Calculated properties

According to r²SCAN+rVV10, the face-centered cubic Al(100)/C-type Lu₂Si₂O₇(110) interface has a minimum interfacial distance of 1.89 Å and a dipole potential step across the interface of 1.29 eV.
According to r²SCAN+rVV10, the tetragonal CuAl₂(101)/cubic MgAl₂O₄(110) interface has a minimum interfacial distance of 1.78 Å and a dipole potential step across the interface of 0.706 eV.
According to r²SCAN+rVV10, the hexagonal TaB₂(101̄2)/orthorhombic Ba₂PdF₆(100) interface has a minimum interfacial distance of 1.96 Å and a dipole potential step across the interface of -0.14 eV.
According to r²SCAN+rVV10, the face-centered cubic Rh(110)/anosovite-type Ta₃N₅(001) interface, lattice match 2 has a minimum interfacial distance of 1.97 Å and a dipole potential step across the interface of 0.773 eV.
According to r²SCAN+rVV10, the tetragonal WB(001)/γ-Li₃PO₄(100) interface has a minimum interfacial distance of 2.37 Å and a dipole potential step across the interface of 1.93 eV.
At the r²SCAN+rVV10 level, the cubic TiN(100)/orthorhombic perovskite KNbO₃(010) interface shows a minimum interfacial distance of 1.89 Å and a dipole potential step across the interface of -1.25 eV.
At the r²SCAN+rVV10 level, the α-Tl(101̄0)/tetragonal Ba₂HfS₄(001) interface shows a minimum interfacial distance of 2.98 Å and a dipole potential step across the interface of 0.44 eV.
At the r²SCAN+rVV10 level, the tetragonal Mn₂Au(001)/cubic CdTe(100) interface shows a minimum interfacial distance of 2.67 Å and a dipole potential step across the interface of -1.38 eV.
At the r²SCAN+rVV10 level, I4/mmm Gd2BiO2(001) on Fd-3m CoAl2O4(100) shows a minimum interfacial distance of 2.24 Å and a dipole potential step across the interface of -1.93 eV.
According to r²SCAN+rVV10, P6/mmm TaB2(0001) on P-4m2 AlGaAs2(112) [zincblende (110)] has a minimum interfacial distance of 2.53 Å and a dipole potential step across the interface of 0.693 eV.
At the r²SCAN+rVV10 level, the tetragonal Pd₄S(110)/cubic CdTe(110) interface shows a minimum interfacial distance of 2.54 Å and a dipole potential step across the interface of 0.313 eV.
According to r²SCAN+rVV10, the cubic TiN(100)/4H SiC(101̄0) interface has a minimum interfacial distance of 1.80 Å and a dipole potential step across the interface of -2.09 eV.
At the r²SCAN+rVV10 level, the tetragonal NbAs(103)/bixbyite Gd₂O₃(110) interface shows a minimum interfacial distance of 1.96 Å and a dipole potential step across the interface of 2.46 eV.
At the r²SCAN+rVV10 level, the trigonal TiTe₂(0001)/cubic LaN(100) interface shows a minimum interfacial distance of 3.42 Å and a dipole potential step across the interface of 1.80 eV.
According to r²SCAN+rVV10, P63/mmc Ti2AlC(0001) on P4/nmm SrHCl(001) has a minimum interfacial distance of 2.53 Å and a dipole potential step across the interface of 2.16 eV.
According to r²SCAN+rVV10, the cubic RuAl(110)/cubic ZnGa₂O₄(110) interface has a minimum interfacial distance of 1.84 Å and a dipole potential step across the interface of -0.0833 eV.